Computed values

Crystal, Space group, System, Method, Remark, Result
Pd2Se, No. 15, -, r2SCAN, -, ρλ product along the least favorable axis 14.3 ×10⁻¹⁶ Ω m²
orthorhombic perovskite lanthanum scandate, -, point defect Zr_{La}, DD-RSH-CAM, -, ε(+/0) − E_v 5.72 eV; E_c − ε(+/0) 1.50 eV; ε(0/-) − E_v 6.60 eV; E_c − ε(0/-) 0.62 eV
Hf5Fe4Pt, No. 123, -, r2SCAN, -, DOS(E_F) 0.44 per eV per atom
Ta2Nb5W, No. 139, -, r2SCAN, "metallic, and in good metals electrons carry most of the heat", "Pugh's ductility index (B/G) 4.80; longitudinal speed of sound 4.61 km/s; transverse sound velocity 1.86 km/s; average sound velocity 2.11 km/s; characteristic Debye temperature Θ 241 K; κ_ph,min 0.68 W/(m K)"
La2Rh3IrGe4, P-4m2, "(101) surface, ending in half a plane of La over 2 Rh", r2SCAN, -, vacuum work function 3.1 eV
C6H2N10O10, P21/c, -, r2SCAN+rVV10, -, N 2p PDOS per atom integrated over occupied states 2.7; occupied N 2p band center relative to the valence band maximum -5.14 eV
Sr3Ca6Sn2GeS12, No. 25, -, r2SCAN+rVV10, -, E_form -1.9 eV atom⁻¹
ZnInGaO4 (indium gallium zinc oxide), No. 160, point defect Rh_{In}, r2SCAN with HSE06 band edges, -, emission linewidth at room temperature for electron capture by the +1 charge state 0.51 eV
ordered Mg0.5Cd0.5Te, No. 156, -, r2SCAN+rVV10, -, average volume of magnesium atoms by Bader partitioning 7.7 Å3; average volume of cadmium atoms by Bader partitioning 24.2 Å3; average volume of tellurium atoms by Bader partitioning 52.0 Å3
CaTe (calcium telluride), No. 194, -, r2SCAN, -, static dielectric constant 8
alpha-AgI3O8, -, -, r2SCAN, -, average partial charge on silver by Bader partitioning 0.77 e; average partial charge on iodine by Bader partitioning 2.70 e; average partial charge on oxygen by Bader partitioning -1.11 e
Ruddlesden-Popper Sr2SnO4, I4/mmm, interstitial Sn, r2SCAN with HSE06 band edges, further charges may be stable, emission linewidth at room temperature for electron capture by the +4 charge state 0.70 eV
Ca2PtAl3, No. 194, -, r2SCAN, -, "perceptual lightness L* 78; CIELAB red-green coordinate a* 4; CIELAB b* (+ yellow, − blue) -3; chroma C* 5"
BaRhZn3, No. 221, -, r2SCAN, -, calculated VBM–CBM gap 0.0 eV
Sc2CS, No. 115, -, HSE06, doubtful: it includes the strain energy of another functional's geometry, E_form -1.1 eV atom⁻¹
Si3H10Cl2N2O4, No. 2, -, HSE06+D3(BJ), doubtful: the cell isn't fully relaxed, E_form -0.2 eV atom⁻¹